Computed values

1. Na3SbS4 (sodium thioantimonate) (I-43m): HSE06 magnetic moment 0.00 μB per formula unit
2. Fe2Te (P-3m1): OFR2 magnetic moment per formula unit 4.59 μB